r²SCAN run on cubic GaAs, pair made of sulfur substituting for arsenic and the arsenic vacancy (remark: S_As–v_As can rearrange into a lower defect; v_As can rearrange into a lower defect) finished: pairing energy (energy cost of separating the pair) for (S_{As}-V_{As})[2+] from S_{As}[1+] + V_{As}[1+] = -0.07 eV
r²SCAN+U shifted to the HSE06 gap run on Li₄MnNbW₂O₁₂ (P1, triclinic) finished: static refractive index n(0) = 2.21, ion-clamped dielectric constant = 4.89, refractive index at a wavelength of 589 nm = 2.32, birefringence in the long-wavelength limit = 0.082, Δn at 589 nm = 0.126, E_onset (direct absorption, α = 1/μm) = 2.82 eV
r²SCAN+rVV10 run on ordered Mg₀.₂₅Hg₀.₇₅O (P1̄, triclinic) finished: magnetization M = 0.00 μ_B/atom
r²SCAN+SOC run on Pb₂CdUO₆ (P2₁/c, monoclinic), p-type carriers finished: Seebeck coefficient α for a doping density of 1e+18/cm³ at 300 K = 607 μV K⁻¹, Seebeck coefficient α for a doping density of 1e+19/cm³ at 300 K = 410 μV K⁻¹, Seebeck coefficient α for a doping density of 1e+20/cm³ at 300 K = 227 μV K⁻¹, Seebeck coefficient α for a doping density of 1e+21/cm³ at 300 K = 84 μV K⁻¹
r²SCAN+rVV10 run on Mn₂CrSe₆ (C2/m, monoclinic), temperature: 300 K finished: median group velocity of heat-carrying phonons along the direction of lowest thermal conductivity = 1.3 km s⁻¹, median phonon lifetime (heat-carrying modes, minimum-κ direction) = 36 ps
r²SCAN run on Ba₂CaAu₃Sn₄ (P4̄m2, tetragonal) finished: ε_1 at 633 nm = -1.3, imaginary part of the dielectric constant at a wavelength of 633 nm = 16
r²SCAN run on KAlW2O8 (P-3m1) finished: heat of formation = -2.55 eV per atom
r²SCAN run on Ta5AlGe2 (I4/mcm) finished: mean imaginary dielectric constant ε₂ due to interband transitions at wavelengths of 800 to 2500 nm = 42
r²SCAN+rVV10 with HSE06 band edges run on Cd2SeS (P-4m2), S vacancy, in the growth that favours it most finished: defect formation energy ΔH_D,q (q = +2, E_F = E_V) = -0.67 eV, defect formation energy ΔH_D,q (q = +1, E_F = E_V) = 0.83 eV, defect formation energy ΔH_D,q (q = 0, E_F = E_V) = 1.45 eV, defect formation energy ΔH_D,q (q = -1, E_F = E_V) = 3.44 eV, defect formation energy ΔH_D,q (q = -2, E_F = E_V) = 5.64 eV
LAK run on scheelite-type ZrGeO₄ finished: elastic modulus C33 = 292 GPa, elastic modulus C44 = 70.4 GPa, elastic modulus C66 = 110 GPa
r²SCAN+rVV10 with HSE06 band edges run on YBiSe3 (P21/m), interstitial Se (remark: further charges may be stable) finished: zero-phonon transition energy for electron capture by the q = -1 defect = 0.98 eV, reorganization energy for electron capture by the q = -1 defect = 0.81 eV, mean phonon energy ħω for electron capture at q = -1 = 14 meV, lower limit on the Huang–Rhys factor for electron capture by a center of charge -1 = 59.1, configuration-coordinate crossing-point barrier for electron capture by the -1 charge state = 0.01 eV
r²SCAN run on ScMnCu₄In₂ (P4/mmm, tetragonal) (remark: metallic, and in good metals electrons carry most of the heat) finished: bulk modulus divided by modulus of rigidity = 2.25, v_l = 4.68 km s⁻¹, v_t = 2.47 km s⁻¹, mean sound speed = 2.77 km s⁻¹, Debye temperature θ_D = 330 K, minimum lattice contribution to the thermal conductivity = 0.86 W/mK
r²SCAN+rVV10 and r²SCAN run on SnSeS (C2/m, monoclinic) finished: Fröhlich polaron coupling constant for holes = 1.27, binding energy E_pol of a hole polaron = 39 meV, polaron-renormalized hole effective mass = 0.94 m_e, average LO phonon energy = 31 meV
r²SCAN+rVV10 run on C₁₄H₇Cl₂FN₂O₃ (P1̄, triclinic) finished: d_NN(C–H) = 1.08 angstrom, d_NN(C–O) = 1.22 angstrom, d_NN(C–N) = 1.32 angstrom, d_NN(C–F) = 1.35 angstrom, C–C nearest-neighbor distance = 1.38 angstrom, d_NN(C–Cl) = 1.73 angstrom
r²SCAN run on CaRu4P12 (Im-3) finished: spectral position of the reflectivity minimum = 700 nm, reflectivity at the dip = 31 %
r²SCAN run on FrRbAg2F5 (P4/mmm) finished: spin contribution to the total magnetic moment with SOC = 0.32 μB per formula unit